Computed values

When ordered BaMg0.75Zn0.25 (P4/mmm) is calculated with r²SCAN, the hull distance is 36 meV per atom, the cohesive energy is 1.92 eV/atom, the density of states at the Fermi level is 0.77 per eV per atom, the unenhanced Sommerfeld coefficient γ is 3.64 mJ/(mol K²) and the density is 3.59 g/cm3.
When ordered Ga0.25Al0.75As (P-43m) is calculated with r²SCAN, the S_vib at 50 K is 5.0 J/(mol K), the S_vib at 100 K is 16.8 J/(mol K), the S_vib at 200 K is 39.2 J/(mol K), the S_vib at 298 K is 56.0 J/(mol K), the S_vib at 600 K is 88.8 J/(mol K) and the S_vib at 1000 K is 113.8 J/(mol K).
When Co4Ni (I4/m) is calculated with PBEsol+DMFT, the Sommerfeld coefficient is 77.70 mJ/(mol K²).
When Ni5SbP (P4/mmm) is calculated with r²SCAN, the hull distance is 5 meV per atom, the cohesive energy is 4.49 eV/atom, the density of states at the Fermi level is 0.73 per eV per atom, the unenhanced Sommerfeld coefficient γ is 12.04 mJ/(mol K²), the density is 8.70 g/cm3 and the energy of formation including the spin-orbit interaction is -0.316 eV/atom.
When BaGaBi2 (C2/c) is calculated with r2SCAN+rVV10, the hull distance is 49 meV per atom, the cohesive energy is 3.18 eV/atom, the density of states at the Fermi level is 0.43 per eV per atom, the unenhanced Sommerfeld coefficient γ is 4.08 mJ/(mol K²), the density is 7.97 g/cm3 and the energy of formation including the spin-orbit interaction is -0.587 eV/atom.
When Cs2MnTe2 (Ibam) is calculated with r2SCAN+rVV10, the S_vib at 50 K is 65.5 J/(mol K), the S_vib at 100 K is 131.5 J/(mol K), the S_vib at 200 K is 211.0 J/(mol K), the S_vib at 298 K is 259.5 J/(mol K), the S_vib at 600 K is 345.5 J/(mol K) and the S_vib at 1000 K is 409.0 J/(mol K).
We ran PBEsol+DMFT on T′-La2CuO4 (ε_biax = -0.75% in the (100) plane) and found that its Sommerfeld coefficient is 2.681 mJ/(mol K²).
When Ti4C2GeZn (P-6m2) is calculated with PBEsol+DMFT, the Sommerfeld coefficient is 8.792 mJ/(mol K²).
When ZrMo2Se8 (C2/m) is calculated with PBEsol+DMFT, the Sommerfeld coefficient is 15.41 mJ/(mol K²).
We ran r²SCAN on La2CoNi (P21/m) and found that its hull distance is 93 meV per atom, its cohesive energy is 4.38 eV/atom, its density of states at the Fermi level is 0.75 per eV per atom, its unenhanced Sommerfeld coefficient γ is 7.08 mJ/(mol K²) and its density is 6.91 g/cm3.
When Ru7Ga3 (C2/m) is calculated with PBEsol+DMFT, the Sommerfeld coefficient is 26.58 mJ/(mol K²).
We ran r²SCAN on Ca3Pt3Al8 (C2/m) and found that its hull distance is 85 meV per atom, its cohesive energy is 4.49 eV/atom, its density of states at the Fermi level is 0.28 per eV per atom, its unenhanced Sommerfeld coefficient γ is 9.2 mJ/(mol K²), its density is 5.88 g/cm3 and its energy of formation including the spin-orbit interaction is -0.768 eV/atom.